Q: What does HSE06 give for Be2 N2 Zn1 (space group No. 186)?
A: The unit-cell volume is 81.60 Å³ and the number of atoms in the cell is 10.